Computed values

Calculations on TlPbNpCl6 in P-31c, no. 163 with r²SCAN+rVV10 shifted to the HSE06 gap yield an E_onset (direct absorption, α = 1/μm) of 4.49 eV, a calculated optical absorption onset relative to E_g of 0.81 eV, an E_onset (direct absorption, α = 10/μm) of 5.02 eV, an optical absorption coefficient for vertical transitions at a wavelength of 589 nm of 0.00 per μm and a maximum theoretical PV efficiency for a 0.5-micrometer-thick absorber (direct absorption only) of 0.1 %.

Calculations on Ra3PbSe4 in Cmmm, no. 65 with r²SCAN+rVV10 shifted to the HSE06 gap yield an E_onset (direct absorption, α = 1/μm) of 2.89 eV, a calculated optical absorption onset relative to E_g of 0.09 eV, an E_onset (direct absorption, α = 10/μm) of 3.20 eV, an optical absorption coefficient for vertical transitions at a wavelength of 589 nm of 0.00 per μm and a maximum theoretical PV efficiency for a 0.5-micrometer-thick absorber (direct absorption only) of 5.7 %.

With r²SCAN+rVV10 shifted to the HSE06 gap, we obtain for (C12H10O4N2)Cl2 in C2, no. 5 an E_onset (direct absorption, α = 1/μm) of 3.77 eV, a calculated optical absorption onset relative to E_g of 0.06 eV, an E_onset (direct absorption, α = 10/μm) of 4.38 eV, an optical absorption coefficient for vertical transitions at a wavelength of 589 nm of 0.00 per μm and a maximum theoretical PV efficiency for a 0.5-micrometer-thick absorber (direct absorption only) of 0.3 %.

With r²SCAN shifted to the HSE06 gap, we obtain for tetragonal tungsten bronze Ba3ZrTa4O15 an E_onset (direct absorption, α = 1/μm) of 4.47 eV, a calculated optical absorption onset relative to E_g of 0.65 eV, an E_onset (direct absorption, α = 10/μm) of 5.03 eV, an optical absorption coefficient for vertical transitions at a wavelength of 589 nm of 0.00 per μm and a maximum theoretical PV efficiency for a 0.5-micrometer-thick absorber (direct absorption only) of 0.0 %.

With r²SCAN+rVV10 shifted to the HSE06 gap, we obtain for K2AsBr5 in I4mm, no. 107 an E_onset (direct absorption, α = 1/μm) of 3.60 eV, a calculated optical absorption onset relative to E_g of 0.26 eV, an E_onset (direct absorption, α = 10/μm) of 3.65 eV, an optical absorption coefficient for vertical transitions at a wavelength of 589 nm of 0.00 per μm and a maximum theoretical PV efficiency for a 0.5-micrometer-thick absorber (direct absorption only) of 0.8 %.

With r²SCAN shifted to the HSE06 gap, we obtain for KBa4(BO3)3 in Ama2, no. 40 an E_onset (direct absorption, α = 1/μm) of 6.21 eV, a calculated optical absorption onset relative to E_g of 0.73 eV, an E_onset (direct absorption, α = 10/μm) of 6.95 eV, an optical absorption coefficient for vertical transitions at a wavelength of 589 nm of 0.00 per μm and a maximum theoretical PV efficiency for a 0.5-micrometer-thick absorber (direct absorption only) of 0.0 %.

Calculations on V2O3F3 in P1, no. 1 with r²SCAN+U shifted to the HSE06 gap yield an E_onset (direct absorption, α = 1/μm) of 2.86 eV, a calculated optical absorption onset relative to E_g of 0.00 eV, an E_onset (direct absorption, α = 10/μm) of 2.87 eV, an optical absorption coefficient for vertical transitions at a wavelength of 589 nm of 0.00 per μm and a maximum theoretical PV efficiency for a 0.5-micrometer-thick absorber (direct absorption only) of 6.3 %.

With r²SCAN shifted to the HSE06 gap, we obtain for Na9GdSi4S12 in C2, no. 5 an E_onset (direct absorption, α = 1/μm) of 4.09 eV, a calculated optical absorption onset relative to E_g of 0.66 eV, an E_onset (direct absorption, α = 10/μm) of 5.13 eV, an optical absorption coefficient for vertical transitions at a wavelength of 589 nm of 0.00 per μm and a maximum theoretical PV efficiency for a 0.5-micrometer-thick absorber (direct absorption only) of 0.2 %.

Calculations on Li2SnSe3·7H2O in P-1, no. 2 with r²SCAN+rVV10 shifted to the HSE06 gap yield an E_onset (direct absorption, α = 1/μm) of 3.16 eV, a calculated optical absorption onset relative to E_g of 0.17 eV, an E_onset (direct absorption, α = 10/μm) of 3.35 eV, an optical absorption coefficient for vertical transitions at a wavelength of 589 nm of 0.00 per μm and a maximum theoretical PV efficiency for a 0.5-micrometer-thick absorber (direct absorption only) of 3.1 %.

With r²SCAN+rVV10 shifted to the HSE06 gap, we obtain for RbTbSnBr6 in P312 (remark: 4f levels left out) an E_onset (direct absorption, α = 1/μm) of 4.21 eV, a calculated optical absorption onset relative to E_g of 0.00 eV, an E_onset (direct absorption, α = 10/μm) of 4.30 eV, an optical absorption coefficient for vertical transitions at a wavelength of 589 nm of 0.00 per μm and a maximum theoretical PV efficiency for a 0.5-micrometer-thick absorber (direct absorption only) of 0.0 %.

Calculations on SeO2 in P4_12_12, no. 92 with r²SCAN shifted to the HSE06 gap yield an E_onset (direct absorption, α = 1/μm) of 4.00 eV, a calculated optical absorption onset relative to E_g of 0.28 eV, an E_onset (direct absorption, α = 10/μm) of 4.29 eV, an optical absorption coefficient for vertical transitions at a wavelength of 589 nm of 0.00 per μm and a maximum theoretical PV efficiency for a 0.5-micrometer-thick absorber (direct absorption only) of 0.1 %.

Calculations on MnGe(BO3)2 in R-3, no. 148 with r²SCAN+U shifted to the HSE06 gap yield an E_onset (direct absorption, α = 1/μm) of 5.31 eV, a calculated optical absorption onset relative to E_g of 0.23 eV, an E_onset (direct absorption, α = 10/μm) of 6.15 eV, an optical absorption coefficient for vertical transitions at a wavelength of 589 nm of 0.00 per μm and a maximum theoretical PV efficiency for a 0.5-micrometer-thick absorber (direct absorption only) of 0.0 %.

Calculations on La2O2(O2) in C2/m with r²SCAN shifted to the HSE06 gap yield an E_onset (direct absorption, α = 1/μm) of 5.47 eV, a calculated optical absorption onset relative to E_g of 0.19 eV, an E_onset (direct absorption, α = 10/μm) of 5.93 eV, an optical absorption coefficient for vertical transitions at a wavelength of 589 nm of 0.00 per μm and a maximum theoretical PV efficiency for a 0.5-micrometer-thick absorber (direct absorption only) of 0.0 %.

With r²SCAN shifted to the HSE06 gap, we obtain for V4O5(AsO4)2 in P1, no. 1 an E_onset (direct absorption, α = 1/μm) of 2.83 eV, a calculated optical absorption onset relative to E_g of 0.02 eV, an E_onset (direct absorption, α = 10/μm) of 3.08 eV, an optical absorption coefficient for vertical transitions at a wavelength of 589 nm of 0.00 per μm and a maximum theoretical PV efficiency for a 0.5-micrometer-thick absorber (direct absorption only) of 6.6 %.

Calculations on RbTl2BiBr6 in R3 with r²SCAN shifted to the HSE06 gap + SOC yield an E_onset (direct absorption, α = 1/μm) of 2.99 eV, a calculated optical absorption onset relative to E_g of 0.00 eV, an E_onset (direct absorption, α = 10/μm) of 3.19 eV, an optical absorption coefficient for vertical transitions at a wavelength of 589 nm of 0.00 per μm and a maximum theoretical PV efficiency for a 0.5-micrometer-thick absorber (direct absorption only) of 4.7 %.

Calculations on Li2Cu2TiS4 in I-42m, no. 121 with r²SCAN shifted to the HSE06 gap yield an E_onset (direct absorption, α = 1/μm) of 3.18 eV, a calculated optical absorption onset relative to E_g of 0.45 eV, an E_onset (direct absorption, α = 10/μm) of 3.29 eV, an optical absorption coefficient for vertical transitions at a wavelength of 589 nm of 0.00 per μm and a maximum theoretical PV efficiency for a 0.5-micrometer-thick absorber (direct absorption only) of 2.9 %.

Calculations on CsMnI3 in P63/mmc with r²SCAN+U+rVV10 shifted to the HSE06 gap yield an E_onset (direct absorption, α = 1/μm) of 4.04 eV, a calculated optical absorption onset relative to E_g of 0.17 eV, an E_onset (direct absorption, α = 10/μm) of 4.31 eV, an optical absorption coefficient for vertical transitions at a wavelength of 589 nm of 0.00 per μm and a maximum theoretical PV efficiency for a 0.5-micrometer-thick absorber (direct absorption only) of 0.0 %.

Calculations on NaPb2YBr8 in P2/m, no. 10 with r²SCAN shifted to the HSE06 gap + SOC yield an E_onset (direct absorption, α = 1/μm) of 3.59 eV, a calculated optical absorption onset relative to E_g of 0.24 eV, an E_onset (direct absorption, α = 10/μm) of 3.75 eV, an optical absorption coefficient for vertical transitions at a wavelength of 589 nm of 0.00 per μm and a maximum theoretical PV efficiency for a 0.5-micrometer-thick absorber (direct absorption only) of 1.0 %.

With r²SCAN shifted to the HSE06 gap, we obtain for BaAs2O6 in P6_3/mcm, no. 193 an E_onset (direct absorption, α = 1/μm) of 6.02 eV, a calculated optical absorption onset relative to E_g of 0.59 eV, an E_onset (direct absorption, α = 10/μm) of 6.35 eV, an optical absorption coefficient for vertical transitions at a wavelength of 589 nm of 0.00 per μm and a maximum theoretical PV efficiency for a 0.5-micrometer-thick absorber (direct absorption only) of 0.0 %.

With r²SCAN+rVV10 shifted to the HSE06 gap, we obtain for C24H14O4 in P-1, no. 2 an E_onset (direct absorption, α = 1/μm) of 3.83 eV, a calculated optical absorption onset relative to E_g of 0.35 eV, an E_onset (direct absorption, α = 10/μm) of 4.33 eV, an optical absorption coefficient for vertical transitions at a wavelength of 589 nm of 0.00 per μm and a maximum theoretical PV efficiency for a 0.5-micrometer-thick absorber (direct absorption only) of 0.5 %.

Calculations on C7H9CoNO7 in P-1 with r²SCAN+U+rVV10 shifted to the HSE06 gap yield an E_onset (direct absorption, α = 1/μm) of 4.05 eV, a calculated optical absorption onset relative to E_g of 0.10 eV, an E_onset (direct absorption, α = 10/μm) of 5.01 eV, an optical absorption coefficient for vertical transitions at a wavelength of 589 nm of 0.00 per μm and a maximum theoretical PV efficiency for a 0.5-micrometer-thick absorber (direct absorption only) of 0.0 %.

Calculations on BiScGeO5 in C2/c, no. 15 with r²SCAN shifted to the HSE06 gap yield an E_onset (direct absorption, α = 1/μm) of 4.10 eV, a calculated optical absorption onset relative to E_g of 0.35 eV, an E_onset (direct absorption, α = 10/μm) of 4.51 eV, an optical absorption coefficient for vertical transitions at a wavelength of 589 nm of 0.00 per μm and a maximum theoretical PV efficiency for a 0.5-micrometer-thick absorber (direct absorption only) of 0.1 %.

With r²SCAN+rVV10 shifted to the HSE06 gap, we obtain for (NH4)2SO3·H2O in P2_1/c, no. 14 an E_onset (direct absorption, α = 1/μm) of 6.41 eV, a calculated optical absorption onset relative to E_g of 0.14 eV, an E_onset (direct absorption, α = 10/μm) of 6.63 eV, an optical absorption coefficient for vertical transitions at a wavelength of 589 nm of 0.00 per μm and a maximum theoretical PV efficiency for a 0.5-micrometer-thick absorber (direct absorption only) of 0.0 %.

With r²SCAN+U+rVV10 shifted to the HSE06 gap, we obtain for CuCoCl3 in C2/m, no. 12 an E_onset (direct absorption, α = 1/μm) of 2.77 eV, a calculated optical absorption onset relative to E_g of 0.10 eV, an E_onset (direct absorption, α = 10/μm) of 3.17 eV, an optical absorption coefficient for vertical transitions at a wavelength of 589 nm of 0.00 per μm and a maximum theoretical PV efficiency for a 0.5-micrometer-thick absorber (direct absorption only) of 6.9 %.

With r²SCAN shifted to the HSE06 gap, we obtain for KHgInF6 in P-31c an E_onset (direct absorption, α = 1/μm) of 5.66 eV, a calculated optical absorption onset relative to E_g of 0.71 eV, an E_onset (direct absorption, α = 10/μm) of 6.56 eV, an optical absorption coefficient for vertical transitions at a wavelength of 589 nm of 0.00 per μm and a maximum theoretical PV efficiency for a 0.5-micrometer-thick absorber (direct absorption only) of 0.0 %.

Calculations on CaV2(P2O7)2 in P-1, no. 2 with r²SCAN+U shifted to the HSE06 gap yield an E_onset (direct absorption, α = 1/μm) of 3.19 eV, a calculated optical absorption onset relative to E_g of 0.05 eV, an E_onset (direct absorption, α = 10/μm) of 5.30 eV, an optical absorption coefficient for vertical transitions at a wavelength of 589 nm of 0.00 per μm and a maximum theoretical PV efficiency for a 0.5-micrometer-thick absorber (direct absorption only) of 2.0 %.

Calculations on Na2CuZnF6 in P2_1/c, no. 14 with r²SCAN shifted to the HSE06 gap yield an E_onset (direct absorption, α = 1/μm) of 4.22 eV, a calculated optical absorption onset relative to E_g of 0.11 eV, an E_onset (direct absorption, α = 10/μm) of 4.48 eV, an optical absorption coefficient for vertical transitions at a wavelength of 589 nm of 0.00 per μm and a maximum theoretical PV efficiency for a 0.5-micrometer-thick absorber (direct absorption only) of 0.0 %.

Calculations on RbMnCl2F in P4/mmm, no. 123 with r²SCAN+U shifted to the HSE06 gap yield an E_onset (direct absorption, α = 1/μm) of 5.99 eV, a calculated optical absorption onset relative to E_g of 0.46 eV, an E_onset (direct absorption, α = 10/μm) of 6.26 eV, an optical absorption coefficient for vertical transitions at a wavelength of 589 nm of 0.00 per μm and a maximum theoretical PV efficiency for a 0.5-micrometer-thick absorber (direct absorption only) of 0.0 %.

With r²SCAN shifted to the HSE06 gap, we obtain for RbLi2(IO3)3 in P21/c an E_onset (direct absorption, α = 1/μm) of 5.33 eV, a calculated optical absorption onset relative to E_g of 0.05 eV, an E_onset (direct absorption, α = 10/μm) of 5.47 eV, an optical absorption coefficient for vertical transitions at a wavelength of 589 nm of 0.00 per μm and a maximum theoretical PV efficiency for a 0.5-micrometer-thick absorber (direct absorption only) of 0.0 %.

With r²SCAN+rVV10 shifted to the HSE06 gap, we obtain for C17H16ClNO in P2_1, no. 4 an E_onset (direct absorption, α = 1/μm) of 4.10 eV, a calculated optical absorption onset relative to E_g of 0.16 eV, an E_onset (direct absorption, α = 10/μm) of 4.14 eV, an optical absorption coefficient for vertical transitions at a wavelength of 589 nm of 0.00 per μm and a maximum theoretical PV efficiency for a 0.5-micrometer-thick absorber (direct absorption only) of 0.0 %.

With r²SCAN+rVV10 shifted to the HSE06 gap, we obtain for C20H19ClN2O in P1, no. 1 an E_onset (direct absorption, α = 1/μm) of 4.11 eV, a calculated optical absorption onset relative to E_g of 0.01 eV, an E_onset (direct absorption, α = 10/μm) of 4.20 eV, an optical absorption coefficient for vertical transitions at a wavelength of 589 nm of 0.00 per μm and a maximum theoretical PV efficiency for a 0.5-micrometer-thick absorber (direct absorption only) of 0.0 %.

With r²SCAN+rVV10 shifted to the HSE06 gap, we obtain for LiCeCl5 in C2/c, no. 15 an E_onset (direct absorption, α = 1/μm) of 2.97 eV, a calculated optical absorption onset relative to E_g of 0.04 eV, an E_onset (direct absorption, α = 10/μm) of 3.15 eV, an optical absorption coefficient for vertical transitions at a wavelength of 589 nm of 0.00 per μm and a maximum theoretical PV efficiency for a 0.5-micrometer-thick absorber (direct absorption only) of 5.0 %.